Task: estimate the r2SCAN meta-GGA result for Hf$_2$SSi$_3$ (No. 63).
Answer: unit cell volume (Z = 4) 394.8 Å³

Q: What does PW91 give for sodium niobate (No. 160)?
A: The volume of the unit cell (hexagonal axes) is 191.0 Å³ and the number of atoms in the cell is 15.